At the r2SCAN level, KClF₆ [R-3] shows an isochoric heat capacity (50 K) of 53.6 J/(mol K), an isochoric heat capacity (100 K) of 101.6 J/(mol K), an isochoric heat capacity (200 K) of 150.4 J/(mol K), an isochoric heat capacity (298 K) of 171.2 J/(mol K), an isochoric heat capacity (600 K) of 191.2 J/(mol K) and an isochoric heat capacity (1000 K) of 196.0 J/(mol K). At the r2SCAN level, Sr₃MgGeN₄ [Pnna] shows an isochoric heat capacity (50 K) of 37.8 J/(mol K), an isochoric heat capacity (100 K) of 89.1 J/(mol K), an isochoric heat capacity (200 K) of 152.1 J/(mol K), an isochoric heat capacity (298 K) of 182.7 J/(mol K), an isochoric heat capacity (600 K) of 212.4 J/(mol K) and an isochoric heat capacity (1000 K) of 219.6 J/(mol K). At the r2SCAN level, SrAuO₂ [C2/m] shows an isochoric heat capacity (50 K) of 25.6 J/(mol K), an isochoric heat capacity (100 K) of 47.2 J/(mol K), an isochoric heat capacity (200 K) of 72.4 J/(mol K), an isochoric heat capacity (298 K) of 84.4 J/(mol K), an isochoric heat capacity (600 K) of 95.2 J/(mol K) and an isochoric heat capacity (1000 K) of 98.0 J/(mol K). In the lab, Co2Si (Pnma) shows a heat capacity of 70.67 J/(mol K) (298.15 K). At the r2SCAN level, Co₂Si [Pnma] shows an isochoric heat capacity (50 K) of 7.5 J/(mol K), an isochoric heat capacity (100 K) of 30.0 J/(mol K), an isochoric heat capacity (200 K) of 55.8 J/(mol K), an isochoric heat capacity (298 K) of 65.1 J/(mol K), an isochoric heat capacity (600 K) of 72.3 J/(mol K) and an isochoric heat capacity (1000 K) of 73.8 J/(mol K). In experiments on Si (Fd-3m), the heat capacity is 19.7 J/(mol K) (fcc, 293 K). At the r2SCAN level, diamond cubic Si [Fd-3m] shows an isochoric heat capacity (50 K) of 2.1 J/(mol K), an isochoric heat capacity (100 K) of 7.2 J/(mol K), an isochoric heat capacity (200 K) of 15.6 J/(mol K), an isochoric heat capacity (298 K) of 19.7 J/(mol K), an isochoric heat capacity (600 K) of 23.4 J/(mol K) and an isochoric heat capacity (1000 K) of 24.4 J/(mol K). At the r2SCAN level, rhombohedral double perovskite Ba₂BiTaO₆ shows an isochoric heat capacity (50 K) of 72 J/(mol K), an isochoric heat capacity (100 K) of 129 J/(mol K), an isochoric heat capacity (200 K) of 188 J/(mol K), an isochoric heat capacity (298 K) of 214 J/(mol K), an isochoric heat capacity (600 K) of 239 J/(mol K) and an isochoric heat capacity (1000 K) of 245 J/(mol K). According to r2SCAN+U+rVV10, CsW₃Br₃Cl₄ [P-31c] has an isochoric heat capacity (50 K) of 98 J/(mol K), an isochoric heat capacity (100 K) of 177 J/(mol K), an isochoric heat capacity (200 K) of 240 J/(mol K), an isochoric heat capacity (298 K) of 257 J/(mol K), an isochoric heat capacity (600 K) of 270 J/(mol K) and an isochoric heat capacity (1000 K) of 273 J/(mol K). At the r2SCAN+rVV10 level, K₂PtAs₂ [Cmcm] shows an isochoric heat capacity (50 K) of 58.0 J/(mol K), an isochoric heat capacity (100 K) of 95.5 J/(mol K), an isochoric heat capacity (200 K) of 115.5 J/(mol K), an isochoric heat capacity (298 K) of 120.5 J/(mol K), an isochoric heat capacity (600 K) of 123.5 J/(mol K) and an isochoric heat capacity (1000 K) of 124.5 J/(mol K). According to r2SCAN, Sr₂Cu(BO₃)₂ [P2₁/c] has an isochoric heat capacity (50 K) of 34 J/(mol K), an isochoric heat capacity (100 K) of 89 J/(mol K), an isochoric heat capacity (200 K) of 152 J/(mol K), an isochoric heat capacity (298 K) of 187 J/(mol K), an isochoric heat capacity (600 K) of 239 J/(mol K) and an isochoric heat capacity (1000 K) of 260 J/(mol K). At the r2SCAN level, EuIrP [P2₁3] shows an isochoric heat capacity (50 K) of 28.2 J/(mol K), an isochoric heat capacity (100 K) of 47.1 J/(mol K), an isochoric heat capacity (200 K) of 62.7 J/(mol K), an isochoric heat capacity (298 K) of 68.4 J/(mol K), an isochoric heat capacity (600 K) of 73.2 J/(mol K) and an isochoric heat capacity (1000 K) of 74.1 J/(mol K). According to r2SCAN, SrCaB₅O₉Cl·H₂O [P1] has an isochoric heat capacity (50 K) of 44 J/(mol K), an isochoric heat capacity (100 K) of 110 J/(mol K), an isochoric heat capacity (200 K) of 204 J/(mol K), an isochoric heat capacity (298 K) of 274 J/(mol K), an isochoric heat capacity (600 K) of 392 J/(mol K) and an isochoric heat capacity (1000 K) of 446 J/(mol K). According to r2SCAN, Ba2YAlO5 [P21/c] has an isochoric heat capacity (50 K) of 44.1 J/(mol K), an isochoric heat capacity (100 K) of 96.3 J/(mol K), an isochoric heat capacity (200 K) of 153.9 J/(mol K), an isochoric heat capacity (298 K) of 181.8 J/(mol K), an isochoric heat capacity (600 K) of 210.6 J/(mol K) and an isochoric heat capacity (1000 K) of 219.6 J/(mol K). According to r2SCAN+U, FeAlTiO₅ [Cmc2₁] has an isochoric heat capacity (50 K) of 10.4 J/(mol K), an isochoric heat capacity (100 K) of 44.8 J/(mol K), an isochoric heat capacity (200 K) of 107.2 J/(mol K), an isochoric heat capacity (298 K) of 142.4 J/(mol K), an isochoric heat capacity (600 K) of 181.6 J/(mol K) and an isochoric heat capacity (1000 K) of 192.8 J/(mol K). According to r2SCAN+rVV10, HgC₄N₂H₄Cl₂ [C2/m] has an isochoric heat capacity (50 K) of 56 J/(mol K), an isochoric heat capacity (100 K) of 98 J/(mol K), an isochoric heat capacity (200 K) of 131 J/(mol K), an isochoric heat capacity (298 K) of 159 J/(mol K), an isochoric heat capacity (600 K) of 225 J/(mol K) and an isochoric heat capacity (1000 K) of 268 J/(mol K). According to r2SCAN+U, BiCrAsO₆ [C2] has an isochoric heat capacity (50 K) of 27.9 J/(mol K), an isochoric heat capacity (100 K) of 63.9 J/(mol K), an isochoric heat capacity (200 K) of 126.0 J/(mol K), an isochoric heat capacity (298 K) of 164.7 J/(mol K), an isochoric heat capacity (600 K) of 206.1 J/(mol K) and an isochoric heat capacity (1000 K) of 216.9 J/(mol K). According to r2SCAN, YNiGa4 [Cmcm] has an isochoric heat capacity (50 K) of 49.2 J/(mol K), an isochoric heat capacity (100 K) of 102.0 J/(mol K), an isochoric heat capacity (200 K) of 134.4 J/(mol K), an isochoric heat capacity (298 K) of 142.2 J/(mol K), an isochoric heat capacity (600 K) of 147.6 J/(mol K) and an isochoric heat capacity (1000 K) of 148.8 J/(mol K). According to r2SCAN, Pb₂As₃O₆Br [P2₁/m] has an isochoric heat capacity (50 K) of 90 J/(mol K), an isochoric heat capacity (100 K) of 148 J/(mol K), an isochoric heat capacity (200 K) of 212 J/(mol K), an isochoric heat capacity (298 K) of 246 J/(mol K), an isochoric heat capacity (600 K) of 282 J/(mol K) and an isochoric heat capacity (1000 K) of 293 J/(mol K). At the r2SCAN+U level, melilite-type Ba₂MnGe₂O₇ shows an isochoric heat capacity (50 K) of 61 J/(mol K), an isochoric heat capacity (100 K) of 125 J/(mol K), an isochoric heat capacity (200 K) of 197 J/(mol K), an isochoric heat capacity (298 K) of 235 J/(mol K), an isochoric heat capacity (600 K) of 278 J/(mol K) and an isochoric heat capacity (1000 K) of 292 J/(mol K). When Ni3Al (Pm-3m) is measured, the heat capacity is 100 J/(mol K). According to r2SCAN, gamma′-Ni3Al [Pm-3m] has an isochoric heat capacity (50 K) of 11.6 J/(mol K), an isochoric heat capacity (100 K) of 45.2 J/(mol K), an isochoric heat capacity (200 K) of 78.8 J/(mol K), an isochoric heat capacity (298 K) of 89.2 J/(mol K), an isochoric heat capacity (600 K) of 97.2 J/(mol K) and an isochoric heat capacity (1000 K) of 98.8 J/(mol K). At the r2SCAN level, Tl₂SnF₆ [P-3m1] shows an isochoric heat capacity (50 K) of 89.1 J/(mol K), an isochoric heat capacity (100 K) of 134.1 J/(mol K), an isochoric heat capacity (200 K) of 178.2 J/(mol K), an isochoric heat capacity (298 K) of 198.9 J/(mol K), an isochoric heat capacity (600 K) of 216.9 J/(mol K) and an isochoric heat capacity (1000 K) of 221.4 J/(mol K). According to r2SCAN, SrPtIn₂ [Cmcm] has an isochoric heat capacity (50 K) of 52.4 J/(mol K), an isochoric heat capacity (100 K) of 82.8 J/(mol K), an isochoric heat capacity (200 K) of 95.2 J/(mol K), an isochoric heat capacity (298 K) of 97.6 J/(mol K), an isochoric heat capacity (600 K) of 99.2 J/(mol K) and an isochoric heat capacity (1000 K) of 99.6 J/(mol K). At the r2SCAN level, Zr₂Ni₂Sn [P4₂/mnm] shows an isochoric heat capacity (50 K) of 35.5 J/(mol K), an isochoric heat capacity (100 K) of 83.5 J/(mol K), an isochoric heat capacity (200 K) of 112.0 J/(mol K), an isochoric heat capacity (298 K) of 118.5 J/(mol K), an isochoric heat capacity (600 K) of 123.0 J/(mol K) and an isochoric heat capacity (1000 K) of 124.0 J/(mol K). At the r2SCAN level, YFeSi [P4/nmm] shows an isochoric heat capacity (50 K) of 15.3 J/(mol K), an isochoric heat capacity (100 K) of 40.5 J/(mol K), an isochoric heat capacity (200 K) of 61.8 J/(mol K), an isochoric heat capacity (298 K) of 68.4 J/(mol K), an isochoric heat capacity (600 K) of 73.2 J/(mol K) and an isochoric heat capacity (1000 K) of 74.1 J/(mol K). At the r2SCAN+rVV10 level, KGdTe4 [P4/nbm] shows an isochoric heat capacity (50 K) of 82.8 J/(mol K), an isochoric heat capacity (100 K) of 125.4 J/(mol K), an isochoric heat capacity (200 K) of 142.8 J/(mol K), an isochoric heat capacity (298 K) of 146.4 J/(mol K), an isochoric heat capacity (600 K) of 148.8 J/(mol K) and an isochoric heat capacity (1000 K) of 149.4 J/(mol K).